Simulation summary

crystal	space group	functional	result
NiYBN	P4/nmm	r²SCAN	wavelength (dip in reflectance) 650 nm; reflectance (dip in reflectance) 27 %
Pt$_2$Rh$_5$Ru	I4/mmm	r²SCAN	electrons per atom (filled shells, Ru 4d) 7.1; band centre from the Fermi level (filled shells, Ru 4d) -3.21 eV; electrons per atom (filled shells, Rh 4d) 8.1; band centre from the Fermi level (filled shells, Rh 4d) -3.14 eV; electrons per atom (filled shells, Pt 5d) 8.9; band centre from the Fermi level (filled shells, Pt 5d) -3.75 eV